TaIrCu2 in I4/mmm, no. 139 by vdW-DF → volume of the conventional unit cell 117.7 Å³, number of atoms in the cell 8